{"formula": "Al4Ga3Ni3", "sg": "Im-3m", "xc": "r2SCAN meta-GGA", "unit cell volume [Å³]": 583.6, "number of atoms in the cell": 40}